{"formula": "ordered AuMg0.5Zn0.5", "sg": "P4/mmm, no. 123", "case": "on the lattice of Au2AgZn", "xc": "DFT-r2SCAN", "density of states within about 0.2 eV of the Fermi level [states/eV per atom]": 0.242}
{"formula": "ordered Ta0.5Nb0.5C", "sg": "R-3m, no. 166", "xc": "DFT-r2SCAN", "electrons per atom (filled shells, Ta 5d)": 3.6, "electrons per atom (filled shells, Nb 4d)": 3.9, "electrons per atom (filled shells, C 2p)": 3.3, "band centre from the Fermi level (filled shells, C 2p) [eV]": -4.77}
{"formula": "Zn2PCl", "sg": "I-42d", "xc": "NEVPT2", "energy of Co²⁺'s ⁴T1(F) band [eV]": 0.69, "energy of Co²⁺'s ⁴T1(P) band [eV]": 2.27}
{"formula": "Y3CrO6", "sg": "R-3", "xc": "r2SCAN+U", "nearest neighbours (Cr–O) [Å]": 2.01, "nearest neighbours (Y–O) [Å]": 2.22}